r²SCAN run on Y3Cu2Ga4 [C2/m] finished: Y 4d projected DOS at the Fermi level (states/eV per Y atom) = 0.71, Cu 3d projected DOS at the Fermi level (states/eV per Cu atom) = 0.10, Ga 4s projected DOS at the Fermi level (states/eV per Ga atom) = 0.016, Ga 4p projected DOS at the Fermi level (states/eV per Ga atom) = 0.25
r²SCAN run on Mg14CuSn [P-6m2] finished: Cu 3d projected DOS at the Fermi level (states/eV per Cu atom) = 0.068, Sn 5s projected DOS at the Fermi level (states/eV per Sn atom) = 0.050, Sn 5p projected DOS at the Fermi level (states/eV per Sn atom) = 0.52
r²SCAN run on V2Fe2Au [P4/mbm, No. 127] finished: V 3d projected DOS at the Fermi level (states/eV per V atom) = 0.56, Fe 3d projected DOS at the Fermi level (states/eV per Fe atom) = 0.86, Au 5d projected DOS at the Fermi level (states/eV per Au atom) = 0.074
r²SCAN run on CaRhIrGa2 [I-4m2, No. 119] finished: Ca 3d projected DOS at the Fermi level (states/eV per Ca atom) = 0.13, Rh 4d projected DOS at the Fermi level (states/eV per Rh atom) = 0.17, Ir 5d projected DOS at the Fermi level (states/eV per Ir atom) = 0.19, Ga 4s projected DOS at the Fermi level (states/eV per Ga atom) = 0.024, Ga 4p projected DOS at the Fermi level (states/eV per Ga atom) = 0.27
r²SCAN run on ScTaP [Pnma] finished: Sc 3d projected DOS at the Fermi level (states/eV per Sc atom) = 0.51, Ta 5d projected DOS at the Fermi level (states/eV per Ta atom) = 0.49, P 3p projected DOS at the Fermi level (states/eV per P atom) = 0.048
r²SCAN run on Y6PtSe5 [C2/m] finished: Y 4d projected DOS at the Fermi level (states/eV per Y atom) = 0.39, Pt 5d projected DOS at the Fermi level (states/eV per Pt atom) = 0.074, Se 4p projected DOS at the Fermi level (states/eV per Se atom) = 0.046
r²SCAN run on La2Rh3Sn5 [Ibam, No. 72] finished: La 5d projected DOS at the Fermi level (states/eV per La atom) = 0.64, La 4f projected DOS at the Fermi level (states/eV per La atom) = 0.083, Rh 4d projected DOS at the Fermi level (states/eV per Rh atom) = 0.46, Sn 5s projected DOS at the Fermi level (states/eV per Sn atom) = 0.035, Sn 5p projected DOS at the Fermi level (states/eV per Sn atom) = 0.31
r²SCAN run on BaCoGa6 [P4/mmm, No. 123] finished: Ba 5d projected DOS at the Fermi level (states/eV per Ba atom) = 0.32, Co 3d projected DOS at the Fermi level (states/eV per Co atom) = 0.59, Ga 4s projected DOS at the Fermi level (states/eV per Ga atom) = 0.033, Ga 4p projected DOS at the Fermi level (states/eV per Ga atom) = 0.22